Calculated properties

- CuGa$_3$Sb$_2$Te$_2$ in No. 115: HSEsol magnetic moment 0.00 μB/formula unit
- ScCuSi in Pnma: DFT (r2SCAN) net magnetic moment 0.00 μB per formula unit
- Fe5Ga in Cmmm: r2SCAN+rVV10 total magnetic moment 13.13 μB per formula unit
- BaPdSi$_2$ in No. 129: DFT (r2SCAN) total magnetic moment 0.00 μB per formula unit
- CuIn2PS2 in I-4m2: rev-vdW-DF2 magnetic moment 0.00 μB per formula unit
- Sr$_2$LuFeO$_6$ in No. 225: WC (remark: not the ground state) total magnetic moment 3.0 μB/formula unit
- La$_4$Co$_3$MnO$_{12}$ in No. 2: DFT (r2SCAN) net magnetic moment 10.0 μB/formula unit
- Cu$_8$Zn$_{16}$Al$_7$BS$_{32}$ in No. 121: B3LYP net magnetic moment 0.00 μB/formula unit
- MnTiO3 in Pnma: AK13 (remark: not the ground state) total spin moment 5.0 μB/formula unit
- Fe3Si in Fm-3m: hybrid DFT (HSE06) total spin moment 8.09 μB per formula unit
- Fe$_5$PtPdNi$_3$ in No. 38: SOGGA (remark: another spin order may be lower) total spin moment 16.20 μB/formula unit
- Cs2BiCl3F2 in Cmcm: r2SCAN+rVV10 magnetic moment per formula unit 0.00 μB
- Sr$_4$N$_2$Cl$_5$ in No. 71: vdW-DF3-opt2 total magnetic moment 0.00 μB per formula unit
- H$_2$O in No. 36: DFT-PBE magnetic moment per formula unit 0.00 μB
- Mg$_8$O$_7$(OH)$_2$ in No. 12: r2SCAN+rVV10 magnetic moment 0.00 μB/formula unit
- Ti$_9$Co$_2$Ru$_{18}$B$_8$ in No. 127: DFT (r2SCAN) magnetic moment per formula unit 6.46 μB
- LiGd$_3$S$_4$ in No. 221: DFT (r2SCAN) magnetic moment per formula unit 0.00 μB
- NiSO$_4$ in No. 63: vdW-DF3-opt2 (remark: in its own antiferromagnetic order) net magnetic moment 0.00 μB per formula unit
- Zr$_3$Cu$_4$Si$_2$ in No. 189: DFT (r2SCAN) total magnetic moment 0.00 μB/formula unit
- RbNiPdF$_5$ in No. 47: r2SCAN+U total magnetic moment 0.00 μB/formula unit
- Fe$_2$CoNi in No. 225: DFT-PBEsol net magnetic moment per f.u. 7.87 μB
- Ca$_2$InTa$_3$O$_{10}$ in No. 123: DFT (r2SCAN) magnetic moment 0.00 μB/formula unit
- cubic Li3Bi in Fm-3m: DFT-PBE magnetic moment per formula unit 0.00 μB
- LiFeHf2O6 in Amm2: LAK (remark: not the ground state) net magnetisation 5.0 μB per formula unit
- Sb$_4$Se$_3$ in No. 166: rev-vdW-DF2 total magnetic moment 0.00 μB per formula unit
- spinel ZnCr$_2$Se$_4$: DFT (LDA) magnetic moment per formula unit 5.99 μB
- ZrAl$_4$C$_4$ in No. 164: DFT (r2SCAN) total spin moment per formula unit 0.00 μB
- Sb$_4$Se$_3$S$_3$ in No. 26: r2SCAN+rVV10 net magnetic moment 0.00 μB/formula unit
- SrCd$_2$Sb$_2$ in No. 164: r2SCAN+rVV10 total magnetic moment 0.00 μB/formula unit
- Hg$_3$RhSe$_2$F$_5$ in No. 12: r2SCAN+D4 net moment 0.00 μB/formula unit
- NaGe$_3$TaO$_9$ in No. 188: r2SCAN+rVV10 total spin moment 0.00 μB per formula unit
- Bi$_2$Sb$_2$Si$_2$Se$_3$ in No. 164: r2SCAN+D4 magnetic moment 0.00 μB per formula unit